DFT results

SevenNet-l3i5 (machine-learned potential) run on ZrTi2Fe3 (space group P4/mmm) finished: volume per atom = 13.9 Å³/atom
r²SCAN run on orthorhombic CaIrAl2 (space group Cmcm) finished: volume per atom = 20.1 Å³/atom
r2SCAN+rVV10 run on trigonal Au2SbI (space group P-3m1) finished: volume per atom = 31.2 Å³/atom
r²SCAN run on monoclinic YAg3Al (space group P21/m) finished: volume per atom = 19.6 Å³/atom
r2SCAN+U run on Ag3CoPd3O8 (space group C2/m) finished: volume per atom = 12.3 Å³/atom
LDA run on monoclinic N3SO2F (space group Cc), pressurized to 1.5 GPa finished: volume per atom = 12.0 Å³/atom
HSE06 run on RhSnTe (space group P21/c), at 1 GPa finished: volume per atom = 21.9 Å³/atom
r²SCAN run on tetragonal LiBaAgGeS4 (space group I-4) finished: volume per atom = 23.1 Å³/atom